compound & symmetry & method & result \\
\hline
Ta5Nb7 & Cmmm & DFT (r2SCAN) & Ta 5d partial density of states at the Fermi level per eV per Ta atom 1.13; Nb 4d partial density of states at the Fermi level per eV per Nb atom 1.16 \\
ThRb5O5 & C2/m & DFT (r2SCAN) & Th 6d partial density of states at the Fermi level per eV per Th atom 0.024; Th 5f partial density of states at the Fermi level per eV per Th atom 0.41; O 2p partial density of states at the Fermi level per eV per O atom 1.38 \\
LaSrSe2 & P4/mmm & r2SCAN+rVV10 & Sr 4d partial density of states at the Fermi level per eV per Sr atom 0.29; La 5d partial density of states at the Fermi level per eV per La atom 0.81; La 4f partial density of states at the Fermi level per eV per La atom 0.18; Se 4p partial density of states at the Fermi level per eV per Se atom 0.043 \\
Co3FeHf4 & I4/mmm & DFT (r2SCAN) & Hf 5d partial density of states at the Fermi level per eV per Hf atom 0.42; Fe 3d partial density of states at the Fermi level per eV per Fe atom 0.35; Co 3d partial density of states at the Fermi level per eV per Co atom 0.18 \\
Mn6NbTi5 & Immm & DFT (r2SCAN) & Ti 3d partial density of states at the Fermi level per eV per Ti atom 0.53; Nb 4d partial density of states at the Fermi level per eV per Nb atom 0.25; Mn 3d partial density of states at the Fermi level per eV per Mn atom 0.83 \\
Sc5Pd6Al & Immm & DFT (r2SCAN) & Sc 3d partial density of states at the Fermi level per eV per Sc atom 0.63; Pd 4d partial density of states at the Fermi level per eV per Pd atom 0.20; Al 3p partial density of states at the Fermi level per eV per Al atom 0.51 \\
Os3UK2O12 & C2 & DFT (r2SCAN) & U 6d partial density of states at the Fermi level per eV per U atom 0.046; U 5f partial density of states at the Fermi level per eV per U atom 0.34; Os 5d partial density of states at the Fermi level per eV per Os atom 1.07; O 2p partial density of states at the Fermi level per eV per O atom 0.22 \\
InCsH & R-3m & r2SCAN+rVV10 & In 5s partial density of states at the Fermi level per eV per In atom 0.00; In 5p partial density of states at the Fermi level per eV per In atom 0.057; H 1s partial density of states at the Fermi level per eV per H atom 0.00 \\
Ba3Ga2As4 & C2/m & r2SCAN+rVV10 & Ba 5d partial density of states at the Fermi level per eV per Ba atom 0.022; Ga 4s partial density of states at the Fermi level per eV per Ga atom 0.036; Ga 4p partial density of states at the Fermi level per eV per Ga atom 0.035; As 4s partial density of states at the Fermi level per eV per As atom 0.003; As 4p partial density of states at the Fermi level per eV per As atom 0.044 \\
Fe5CaP3 & Cmcm & DFT (r2SCAN) & Ca 3d partial density of states at the Fermi level per eV per Ca atom 0.18; Fe 3d partial density of states at the Fermi level per eV per Fe atom 0.54; P 3p partial density of states at the Fermi level per eV per P atom 0.12 \\
RuV3Ta2 & R-3m & DFT (r2SCAN) & Ta 5d partial density of states at the Fermi level per eV per Ta atom 0.45; V 3d partial density of states at the Fermi level per eV per V atom 0.83; Ru 4d partial density of states at the Fermi level per eV per Ru atom 0.40 \\
C16H8Br4I3S12 & P-1 & r2SCAN+rVV10 & C 2p partial density of states at the Fermi level per eV per C atom 0.11; H 1s partial density of states at the Fermi level per eV per H atom 0.002; S 3p partial density of states at the Fermi level per eV per S atom 0.27; I 5p partial density of states at the Fermi level per eV per I atom 0.005; Br 4p partial density of states at the Fermi level per eV per Br atom 0.031 \\
ZnCu6O8 & Fm-3m & DFT (r2SCAN) & Cu 3d partial density of states at the Fermi level per eV per Cu atom 0.21; Zn 3d partial density of states at the Fermi level per eV per Zn atom 0.021; O 2p partial density of states at the Fermi level per eV per O atom 0.19 \\
Sn4ZnPd3Ca2 & P-4m2 & DFT (r2SCAN) & Ca 3d partial density of states at the Fermi level per eV per Ca atom 0.35; Pd 4d partial density of states at the Fermi level per eV per Pd atom 0.24; Zn 3d partial density of states at the Fermi level per eV per Zn atom 0.014; Sn 5s partial density of states at the Fermi level per eV per Sn atom 0.059; Sn 5p partial density of states at the Fermi level per eV per Sn atom 0.53 \\
Cr4GaMnS8 & F-43m & DFT (r2SCAN) & Mn 3d partial density of states at the Fermi level per eV per Mn atom 0.46; Ga 4s partial density of states at the Fermi level per eV per Ga atom 0.15; Ga 4p partial density of states at the Fermi level per eV per Ga atom 0.18; Cr 3d partial density of states at the Fermi level per eV per Cr atom 0.61; S 3p partial density of states at the Fermi level per eV per S atom 0.12 \\
Rh3Sc2Si & R-3m & DFT (r2SCAN) & Sc 3d partial density of states at the Fermi level per eV per Sc atom 0.54; Rh 4d partial density of states at the Fermi level per eV per Rh atom 0.44; Si 3p partial density of states at the Fermi level per eV per Si atom 0.46 \\
Au3PtZr4 & Cm & DFT (r2SCAN) & Zr 4d partial density of states at the Fermi level per eV per Zr atom 1.05; Pt 5d partial density of states at the Fermi level per eV per Pt atom 0.17; Au 5d partial density of states at the Fermi level per eV per Au atom 0.12 \\
IrFe4Nb & F-43m & DFT (r2SCAN) & Nb 4d partial density of states at the Fermi level per eV per Nb atom 1.19; Fe 3d partial density of states at the Fermi level per eV per Fe atom 0.82; Ir 5d partial density of states at the Fermi level per eV per Ir atom 0.93 \\
Sr2Pd4Ga3Bi & P-4m2 & DFT (r2SCAN) & Sr 4d partial density of states at the Fermi level per eV per Sr atom 0.34; Pd 4d partial density of states at the Fermi level per eV per Pd atom 0.22; Ga 4s partial density of states at the Fermi level per eV per Ga atom 0.072; Ga 4p partial density of states at the Fermi level per eV per Ga atom 0.48; Bi 6s partial density of states at the Fermi level per eV per Bi atom 0.035; Bi 6p partial density of states at the Fermi level per eV per Bi atom 0.48 \\
Ag4LaCaSi4 & P4/mmm & DFT (r2SCAN) & Ca 3d partial density of states at the Fermi level per eV per Ca atom 0.19; La 5d partial density of states at the Fermi level per eV per La atom 0.35; La 4f partial density of states at the Fermi level per eV per La atom 0.095; Ag 4d partial density of states at the Fermi level per eV per Ag atom 0.063; Si 3p partial density of states at the Fermi level per eV per Si atom 0.33 \\
AuRhMg & Cm & DFT (r2SCAN) & Rh 4d partial density of states at the Fermi level per eV per Rh atom 1.05; Au 5d partial density of states at the Fermi level per eV per Au atom 0.14 \\
EuMg5Sb4 & P-3m1 & r2SCAN+rVV10 & Eu 5d partial density of states at the Fermi level per eV per Eu atom 0.030; Eu 4f partial density of states at the Fermi level per eV per Eu atom 0.62; Sb 5s partial density of states at the Fermi level per eV per Sb atom 0.001; Sb 5p partial density of states at the Fermi level per eV per Sb atom 0.015 \\
GaPt2Sc2 & Immm & DFT (r2SCAN) & Sc 3d partial density of states at the Fermi level per eV per Sc atom 0.68; Pt 5d partial density of states at the Fermi level per eV per Pt atom 0.15; Ga 4s partial density of states at the Fermi level per eV per Ga atom 0.029; Ga 4p partial density of states at the Fermi level per eV per Ga atom 0.51 \\
Hf3Y2Si4 & P21/c & DFT (r2SCAN) & Y 4d partial density of states at the Fermi level per eV per Y atom 0.74; Hf 5d partial density of states at the Fermi level per eV per Hf atom 1.05; Si 3p partial density of states at the Fermi level per eV per Si atom 0.11 \\